| Formula | Space group | Method | Remark | Magnetic moment [μB per formula unit] |
|---|---|---|---|---|
| UAsSe | P4/nmm | r2SCAN+rVV10 | the magnetic order is undecided | 2.6 |
| intermetallic PaUTi | P-6m2, No. 187 | r2SCAN | - | 0.00 |
| iridium boride Ir2B | P63/mmc, No. 194 | r2SCAN | - | 0.00 |
| NdCu2In | Fm-3m | r2SCAN | other calculations of this phase find no net moment | 3.48 |
| CoOsSbO6 | P42nm | r2SCAN | - | 0.93 |
| La2Co2O3S2 | I4/mmm, No. 139 | r2SCAN | - | 0.00 |
| gold gallium telluride AuGaTe | P21/c, No. 14 | r2SCAN | - | 0.00 |
| thorium cobalt carbide ThCoC | P42/mmc, No. 131 | r2SCAN | - | 0.00 |
| cerium iridium boride CeIr2B | I41/amd, No. 141 | r2SCAN | - | 0.6 |
| Mg4CoSTe4 | I-4, No. 82 | AM05 | another spin order may be lower | 3.00 |
| CsGeF3 | R3m, No. 160 | r2SCAN+rVV10 | - | 0.00 |
| sodium calcium zirconium nitride Na8Ca2Zr26N39 | P1, No. 1 | r2SCAN | - | 0.00 |
| KNaMnH6 | I-4m2 | AM05 | another spin order may be lower | 3.00 |
| stannite CZGSe | I-42m, No. 121 | HSE06 | - | 0.00 |
| lanthanum nickel iridium germanide La2NiIr3Ge4 | P-4m2, No. 115 | r2SCAN | - | 0.00 |
| CrSiTe3 (chromium silicon telluride) | R-3, No. 148 | rSCAN | - | 3.0 |